Calculated properties

HSE06 predicts that As2 Ba1 Ge1 Sr1 (P2₁) (remark: doubtful: it includes the strain energy of another functional's geometry) has an enthalpy of mixing ΔH_mix from the P21/c end members Ba₂GeAs₂ and Sr₂GeAs₂ of 6.228 meV per atom.

r2SCAN+U predicts that F6 Fe1 Hg1 Tl1 (P3̄1c) has an average Bader volume of Tl of 31.9 Å³, an average Bader volume of Hg of 19.6 Å³, an average Bader volume of Fe of 7.3 Å³ and an average Bader volume of F of 16.3 Å³.